Calculated properties

Formula & Space group & Case & experiment & Method & Result \\
\hline
Al10 Mo1 Pt2 Ta2 W1 & #42 & pressurized to 5 GPa & - & PBEsol+DMFT & linear specific heat coefficient γ 14.86 mJ/(mol K²) \\
calcia (CaO) & #194 & - & CaO (Fm-3m): heat capacity = 10.2 cal/(mol K) (298 K) & r²SCAN & molar heat capacity at constant volume at 50 K 3.8 J/(mol K); molar heat capacity at constant volume at 100 K 15.6 J/(mol K); molar heat capacity at constant volume at 200 K 33.8 J/(mol K); molar heat capacity at constant volume at 298 K 41.4 J/(mol K); molar heat capacity at constant volume at 600 K 47.6 J/(mol K); molar heat capacity at constant volume at 1000 K 49.0 J/(mol K) \\
HgCd2STe2 & Cm & - & - & r²SCAN & lowest zone-centre optic mode frequency (negative when imaginary) 25.82 1/cm; average linear CTE at 300 K 4.641 ppm/K; thermodynamic Grüneisen parameter γ$_{th}$ at 300 K 0.506; isobaric heat capacity C$_{p}$ at T = 300 K 144.84 J/(mol K); entropy at 298.15 K 280.02 J/(mol K) \\
Ba1 Pd1 Sr2 & #63 & - & - & r²SCAN+rVV10 & convex hull distance ΔE$_{hull}$ 22 meV per atom; energy of cohesion 2.96 eV atom⁻¹; density of states at the Fermi energy 0.50 per eV per atom; unrenormalized Sommerfeld coefficient γ$_{0}$ 4.76 mJ/(mol K²); density ρ 4.27 g/cc \\
C1 Ta3 V3 & #227 & - & - & first-order quasi-harmonic phonons in HSE06 (with r²SCAN's k-mesh correction) & mean linear thermal expansivity α$_{V}$/3 at 300 K from HSE06 3.6 ppm/K; HSE06 average coefficient of linear thermal expansion between 300 and 1000 K 3.9 ppm/K; mode-averaged Gruneisen parameter ⟨γ⟩ from HSE06 at T = 300 K 1.03; HSE06-calculated thermal pressure slope α$_{V}$·K$_{T}$ at 300 K 2.62 MPa/K; HSE06 bulk modulus (Reuss average) at 300 K 240.7 GPa; constant-pressure heat capacity C$_{p}$ at 300 K (HSE06) 152.6 J/(mol K) \\
Co4 Ge6 Mg1 & #121 & - & - & PBEsol+DMFT & linear specific heat coefficient γ 10.56 mJ/(mol K²) \\
Au3 Ca2 Ga4 Pt1 & #115 & - & - & r²SCAN & convex hull distance ΔE$_{hull}$ 21 meV per atom; energy of cohesion 3.82 eV atom⁻¹; density of states at the Fermi energy 0.38 per eV per atom; unrenormalized Sommerfeld coefficient γ$_{0}$ 9.1 mJ/(mol K²); density ρ 9.60 g/cc; heat of formation with spin-orbit effects included -0.688 eV atom⁻¹ \\
Ca1 Zn2 & #74 & - & - & r²SCAN & molar heat capacity at constant volume at 50 K 28.2 J/(mol K); molar heat capacity at constant volume at 100 K 55.5 J/(mol K); molar heat capacity at constant volume at 200 K 69.0 J/(mol K); molar heat capacity at constant volume at 298 K 72.0 J/(mol K); molar heat capacity at constant volume at 600 K 74.1 J/(mol K); molar heat capacity at constant volume at 1000 K 74.7 J/(mol K) \\